Computed values

optB86b-vdW run on WReS2Te2 [P3m1, #156] finished: conventional cell volume = 127.7 Å³, number of formula units Z = 1, volume per atom = 21.29 Å³
HSE06 hybrid DFT run on Mg4Zn4SeTe7 [Pmm2, #25] finished: cell volume V = 487.6 Å³, number of atoms in the cell = 16
OFR2 run on CaHfO3 [R-3, #148] finished: cell volume V (hexagonal axes, Z = 6) = 397.8 Å³
DFT (PBEsol) run on V4GaPb [P4/mmm, #123] finished: unit-cell volume = 89.12 Å³, number of formula units Z = 1